Compound  Space group  Case  Method  Result
Tl3ScSe3  P21/m, no. 11  -  HSE06, on the structure from r2SCAN+rVV10, of the electrons alone, at long wavelengths  birefringence Δn calculated with HSE06 0.112; refractive index from the HSE06 hybrid functional 2.969
Na2PdO3  C2/m  -  MACE-MPA-0 (machine-learned potential)  lowest zone-center optical phonon frequency (negative if imaginary) 116.7 cm-1
ScGa2Al  P4/mmm, no. 123  -  r2SCAN  electric field gradient (EFG) Vzz at scandium nuclei -0.09 ×10²¹ V/m²; η of the EFG at Sc 0.00; size of the Sc NMR quadrupolar coupling CQ 0.486 MHz; maximum scandium nuclear quadrupole resonance (NQR) frequency 0.104 MHz; electric field gradient (EFG) Vzz at gallium nuclei 6.43 ×10²¹ V/m²; η of the EFG at Ga 0.53
BaBi2B4O10  P21/c  interstitial H  HSE06  charge-state transition level (+/-) referenced to the VBM 3.19 eV; charge-state transition level (+/-) under the CBM 1.51 eV
SrCoRuSi2  I-4m2, no. 119  -  r2SCAN  Drude plasma frequency 3.61 eV; rms band velocity at the Fermi level 4.44 ×10⁵ m/s; product of resistivity and mean free path 17.7 ×10⁻¹⁶ Ω m²; lowest plasma frequency ωp 3.06 eV; largest principal plasma frequency 4.51 eV; ρ0λ along the best axis 12.5 ×10⁻¹⁶ Ω m²
Sc4P3S  Cmmm, no. 65  (100) plane strained biaxially by +0.8%  r2SCAN  density of states N(E) averaged over approximately EF ± 0.2 eV 0.216 states/eV per atom; elastic strain energy 1.653 meV atom⁻¹; mean biaxial stress (tension positive) 1.736 GPa
gallium orthotantalate  Pnc2, no. 30  Cr dopant on a Ga site (CrGa)  r2SCAN, against HSE06's band edges  donor transition level below the conduction band minimum 3.32 eV; depth of the deepest CTL from the closest band edge 1.76 eV; EA − EV 4.72 eV
NbFeAl  Imma, no. 74  -  r2SCAN  net magnetization 0.00 Bohr magnetons per atom